Calculated properties

Within r2SCAN, PbTe in #194 is found to have a unit cell volume (4 atoms) of 141.7 Å³ and a volume per atom of 35.44 Å³.

Within r2SCAN+rVV10, AgCu3TiS4 in #215 is found to have a volume of the conventional unit cell (9 atoms) of 166.0 Å³ and a volume per atom of 18.45 Å³.

Within PBE, Ga2AlAs3 in Cm is found to have a cell volume of 572.3 Å³ and a number of formula units Z of 4.

Ag3Cu in #25 was studied in r2SCAN, where its volume of the conventional unit cell equals 63.88 Å³ and its number of atoms in the cell equals 4.

Fe2PtNi in Pmmm was studied in PBEsol, where its conventional cell volume (4 atoms) equals 49.01 Å³ and its volume per atom equals 12.25 Å³.

FeP in #12 was studied in PET-OMat-S (machine-learned potential), where its volume of the unit cell (8 atoms) equals 92.31 Å³ and its volume per atom equals 11.54 Å³.

Fe3Be8Al in #122 was studied in r2SCAN, where its unit cell volume equals 424.3 Å³, its number of formula units Z equals 4 and its volume per atom equals 8.840 Å³.

CaWO4 in C2/c was studied in r2SCAN, where its conventional cell volume equals 304.1 Å³ and its number of formula units Z equals 4.

Within PBEsol, Ga2SeTeS in #9 is found to have a cell volume V (20 atoms) of 507.9 Å³.

La2Y2TeSe3At4 in Cm was studied in SCAN+rVV10, where its volume of the unit cell equals 910.0 Å³ and its number of atoms in the cell equals 24.

Hf3O in #167 was studied in PBEsol, where its cell volume V (hexagonal axes, 24 atoms) equals 402.2 Å³ and its volume per atom equals 16.76 Å³.

Zn5CdSnO8 in #71 was studied in MACE-MPA-0 (machine-learned potential), where its unit cell volume equals 350.2 Å³, its number of atoms in the cell equals 30 and its volume per atom equals 11.67 Å³.

Within PET-OMat-S (machine-learned potential), TiZr2C2 in Immm is found to have a volume of the conventional unit cell (10 atoms) of 144.4 Å³ and a volume per atom of 14.44 Å³.

Within PET-OMat-S+D3(BJ) (machine-learned potential), ordered GaS0.25Se0.75 in #8 is found to have a unit cell volume (32 atoms) of 760.0 Å³ and a volume per atom of 23.75 Å³.

Pd was studied in r2SCAN, where its cell volume V equals 59.71 Å³ and its number of atoms in the cell equals 4.

Ga4AlN5 in R-3m was studied in BLYP, where its conventional cell volume (hexagonal axes, 30 atoms) equals 299.6 Å³ and its volume per atom equals 9.987 Å³.

Within PBEsol, YIrSn in #62 is found to have a unit cell volume (Z = 4) of 248.4 Å³.

beta-BiTaO4 was studied in r2SCAN+rVV10, where its cell volume V (24 atoms) equals 322.1 Å³.

La3ScPt4 in #123 was studied in PBEsol, where its cell volume equals 174.0 Å³, its number of atoms in the cell equals 8 and its volume per atom equals 21.75 Å³.

Within PET-MAD-S 1.6 (machine-learned potential), Pd2AuAg in #225 is found to have a unit cell volume of 261.8 Å³, a number of formula units Z of 4 and a volume per atom of 16.36 Å³.

CsTa8Si2Te8 in #83 was studied in r2SCAN, where its unit cell volume equals 534.5 Å³ and its number of atoms in the cell equals 19.

ReSi in P213 was studied in r2SCAN, where its cell volume V (8 atoms) equals 108.4 Å³ and its volume per atom equals 13.55 Å³.

LaBi3Al4O12 in Im-3m was studied in MACE-MPA-0 (machine-learned potential), where its conventional cell volume (40 atoms) equals 442.8 Å³.

Nb3VAu2 in #38 was studied in r2SCAN, where its cell volume V equals 202.5 Å³ and its number of formula units Z equals 2.